Computed values

Crystal  Symmetry  Case  Theory  Remark  Result  expt.
InZnAu  F-43m  -  DFT (r2SCAN)  -  electrons per atom (filled shells, Au 5d) 9.6; band centre from the Fermi level (filled shells, Au 5d) -5.26 eV; electrons per atom (filled shells, Zn 3d) 10; band centre from the Fermi level (filled shells, Zn 3d) -7.46 eV; electrons per atom (filled shells, In 5s) 1.5; band centre from the Fermi level (filled shells, In 5s) -5.54 eV  -
NiV2O10P2  P21/c  -  r²SCAN+U  -  elastic constant (C46) 2.8 GPa  -
ThGeO4  I41/a  holes  r²SCAN + SOC  -  Seebeck coefficient at 300 K (doping 1e+18 per cm³) 762 μV/K; Seebeck coefficient at 300 K (doping 1e+19 per cm³) 564 μV/K; Seebeck coefficient at 300 K (doping 1e+20 per cm³) 368 μV/K; Seebeck coefficient at 300 K (doping 1e+21 per cm³) 182 μV/K  -
alpha-quartz SiO2  P3221  at 600 K  DFT (r2SCAN)  -  cubic forces at classical thermal displacements percent of harmonic 17; four phonon percent of heat carrying phonons scattering 36; tunnelling percent of conductivity 24  -
Al2Eu  Fd-3m  -  DFT (r2SCAN)  -  field gradient Vzz (Eu) -2.17 ×10²¹ V/m²; field gradient's asymmetry (Eu) 0.66; quadrupole coupling size (Eu) 47.4 MHz; highest NQR line (Eu) 13.3 MHz; field gradient Vzz (Al) 1.04 ×10²¹ V/m²; field gradient's asymmetry (Al) 0.06  -
FeInB2O6  R-3  +2% uniaxial strain along [11-20], other dimensions held  DFT (r2SCAN)  not the ground state  lowest optical phonon at the zone centre (negative if imaginary) 174.5 cm⁻¹  -
Al3RuMn2  P4/mmm  -  PBEsol+SOC  -  density of states within about 0.4 eV of the Fermi level 0.793 states/eV per atom; largest spin moment on one atom 2.420 μB; largest orbital moment on one atom, in size 0.040 μB  -
α-Ta2SrO6  -  point defect Bi(Sr), 1 in 4  hybrid DFT (HSE06)  -  calculated widest gap near the Fermi level 4.358 eV; calculated gap between filled and empty levels 0.000 eV  undoped Ta2SrO6 (orthorhombic, Pnma): band gap 4.4 eV
Cu2TiS3  C2/m  on the lattice of Cu2HfS3  hybrid DFT (HSE06)  -  mean distance to the nearest neighbour 2.275 Å; mean distance from the Ti site to its 9 nearest neighbours 2.656 Å  -
Co3CrN4  I-42m  -  DFT (r2SCAN)  -  electrons per atom (filled shells, Co 3d) 7.4; band centre from the Fermi level (filled shells, Co 3d) -2.73 eV; electrons per atom (filled shells, Cr 3d) 4.4; band centre from the Fermi level (filled shells, Cr 3d) -3.31 eV; electrons per atom (filled shells, N 2p) 4.2; band centre from the Fermi level (filled shells, N 2p) -5.22 eV  -
monoclinic TiO(001) covered by tetragonal NbAs(103)  -  -  r²SCAN+rVV10  -  work of separation 2.14 J/m²; shortest distance across 2.31 Å; contact potential 2.04 eV  -
KSmHP3O10  P-1  -  DFT (r2SCAN)  4f levels left out  energy above hull 0.0 meV/atom; density 3.48 g/cm³  -
Ir(100)/1L PtSe2 contact  -  -  r²SCAN+rVV10  -  unrelaxed work of separation 1.873 J/m²; spacing 2.247 Å; work function of the contact 5.758 eV; change of vacuum level on adding the sheet -0.697 eV  -
PbFCl-type CaHBr(001) covered by orthorhombic AlInN2(010) [wurtzite (10-10)], coincidence cell 2  -  -  r²SCAN+rVV10  -  work of separation 0.307 J/m²; shortest distance across 3.06 Å; interface dipole 0.401 eV  -
Al3RhSc2  P63/mmc  -  DFT (r2SCAN)  -  unscreened plasma energy of free electrons 2.19 eV; least unscreened plasma energy over polarisations 1.64 eV; lowest plasmon 16.62 eV; plasmonic quality −ε1/ε2 at 633 nm 0.11; sunlight absorbed by an opaque piece 43 %; daylight through a 10 nm film 27 %  -
LaBiSe3  Pnma  -  r²SCAN+rVV10  -  quadrupole coupling size (Bi) 133 MHz; highest NQR line (Bi) 22.2 MHz  -
Ir6CrW  P4/mmm  -  DFT (r2SCAN)  -  colour CIELAB (L*) 83; colour CIELAB (a*) -1; colour CIELAB (b*) -1; colour CIELAB (C*) 2  -
BiAg3Se4  C2/m  (42-1) slab, terminated by Se over Ag3BiSe2  DFT (r2SCAN)  -  work function 4.99 eV  -
rock-salt BaO  Fm-3m  Y on Ba's site  r²SCAN with HSE06 band edges  further charges may be stable  transition level above valence band (+1/0) 3.32 eV; transition level below conduction band (+1/0) 0.00 eV  -
LuAuO2  P63/mmc  -  DFT (r2SCAN)  -  formation energy -2.42 eV per atom  -
PtHfS2Se2  C2/m  -  r²SCAN+rVV10  -  formation energy -1.03 eV per atom  -
Au7PdNi  P-31m  -  DFT-PBEsol  -  formation energy 0.01 eV per atom  -
ZnTi2N MAX phase  -  -  DFT (r2SCAN)  without LO-TO splitting  highest zone-center phonon 612 cm⁻¹  -
VCaBaF7  P21/c  -  r²SCAN+U  -  mean Bader basin volume (Ba) 24.0 Å³; mean Bader basin volume (Ca) 11.6 Å³; mean Bader basin volume (V) 7.8 Å³; mean Bader basin volume (F) 14.2 Å³  -
RaFe2O3(OH)2·9H2O  P-1  -  r²SCAN+U+rVV10  -  formation energy -1.27 eV per atom  -
Sc3Na2RbSe6  Cm  -  LAK  doubtful: it includes the strain energy of another functional's geometry  formation energy -1.72 eV per atom  -
Sn2Pd7SrP2  C2/m  -  DFT (r2SCAN)  -  colour CIELAB (L*) 75; colour CIELAB (a*) -1; colour CIELAB (b*) 8; colour CIELAB (C*) 8  -
ZnNaP  P4/nmm  point defect Va(P), in the growth that favours it most  r²SCAN with HSE06 band edges  further charges may be stable  formation energy with Fermi level in mid gap 1.61 eV  -
AlAuMn  P4/mmm  -  DFT (r2SCAN)  -  field gradient Vzz (Al) 0.24 ×10²¹ V/m²; field gradient's asymmetry (Al) 0.00; quadrupole coupling size (Al) 0.868 MHz; highest NQR line (Al) 0.260 MHz  -
vacancy-ordered double perovskite HfRb2Cl6  -  (111) slab, 11.7 Å film  DFT (r2SCAN)  -  surface ionization energy 7.24 eV  -
wurtz-stannite GaCd2AgS4  -  point defect Va(Ag)^×, Ag-rich  r²SCAN+rVV10  -  formation energy 1.35 eV  -
V4InZnC2  P-6m2  -  DFT (r2SCAN)  -  density 6.760 g/cm³; mean distance to the nearest neighbour 2.213 Å; lattice constant a 2.956 Å; lattice constant c 13.24 Å; mean distance from the Zn site to its 12 nearest neighbours 2.845 Å  -